Calculated properties

[r2SCAN+rVV10] amorphous As40Se40Te20 (remark: a learned potential made the glass; this method failed its lab check; its conductivities tend to be low): Allen–Feldman thermal conductivity κAF at 300 K = 0.140 W/m·K, thermal diffusivity κ/(ρc) at 300 K = 0.106 mm²/s
[r2SCAN+rVV10] amorphous Ge46Te54 (remark: a learned potential made the glass; this method failed its lab check; its conductivities tend to be low): Allen–Feldman thermal conductivity κAF at 300 K = 0.179 W/m·K, thermal diffusivity κ/(ρc) at 300 K = 0.135 mm²/s
[r2SCAN+rVV10] a-As0.26Te0.28Se0.46 (remark: a learned potential made the glass; this method failed its lab check; its conductivities tend to be low): Allen–Feldman thermal conductivity κAF at 300 K = 0.141 W/m·K, thermal diffusivity κ/(ρc) at 300 K = 0.111 mm²/s
[r2SCAN+rVV10] a-Al0.8La0.2O1.5 (remark: a learned potential made the glass; this method failed its lab check; its conductivities tend to be low): Allen–Feldman thermal conductivity κAF at 300 K = 1.03 W/m·K, thermal diffusivity κ/(ρc) at 300 K = 0.452 mm²/s